Ti3Nb2Mn6Sn (P-3m1) was studied in DFT-r2SCAN, where its density equals 6.98 g/cm³, its cohesion energy equals 4.20 eV atom⁻¹ and its DOS(E_F) equals 0.51 per eV per atom.

Within r2SCAN+rVV10 with HSE06 band edges, Cmcm TiSi2(021) on P63mc MgTe(10-10) (remark: this method failed a lab check: a barrier's change between two metals on one substrate) is found to have an n-type Schottky barrier of 1.49 eV and a p-type Schottky barrier of 1.62 eV.

double perovskite NbInCa2O6 was studied in DFT-r2SCAN, where its conduction-band Fröhlich electron–phonon coupling constant equals 2.65, its E_b (electron polaron) equals 197 meV, its electron polaron effective mass equals 1.7 m₀ and its average longitudinal optical (LO) phonon energy equals 72 meV.

orthorhombic NiTaSe5 (Cmcm) was studied in DFT-HSE06, where its calculated band gap in the presence of spin-orbit coupling equals 0.00 eV.

Within r2SCAN+rVV10 with HSE06 band edges, Cr on Cd's site in wurtzite CdTe (P63mc) is found to have a full width at half maximum of the emission band at 300 K for electron capture at charge +1 of 0.22 eV.

Within r2SCAN+rVV10, hexagonal GaY6As2 (P-62m) is found to have a heat of formation of -0.9 eV atom⁻¹.

orthorhombic Ru2TaP (Pnma) was studied in DFT-r2SCAN, where its heat of formation equals -0.7 eV atom⁻¹.

Within r2SCAN+U, CaWF5 (P21/c) is found to have an electron effective mass m* of 0.63 m₀.

Within DFT-r2SCAN, tetragonal MoZr3C4 (I4/mmm) is found to have a second-order elastic constant C33 of 524.5 GPa, a second-order elastic constant C44 of 165.8 GPa, a Hill-averaged Poisson ratio of 0.210, an aggregate compressional wave velocity V_P of 8.402 km s⁻¹, a polycrystalline shear wave velocity of 5.091 km s⁻¹ and a Debye temperature from elastic constants of 726.5 K.

tetragonal CuSrSb (P4/nmm) was studied in PBEsol+D3(BJ), where its heat of formation equals -0.7 eV atom⁻¹.

Within r2SCAN+rVV10, monoclinic Eu2GeSe4 (P21) is found to have a separation of the two highest valence bands in the VBM spin channel of 0.00 eV and an energy distance to the opposite-spin VBM of 1.81 eV.

monoclinic Zn7MgHg2Se2Te8 (Cm) was studied in DFT-HSE06 (remark: doubtful: it includes the strain energy of another functional's geometry), where its alloy formation enthalpy from the R3m parent compounds HgZn4SeTe4 and HgMg4SeTe4 equals -12.67 meV atom⁻¹.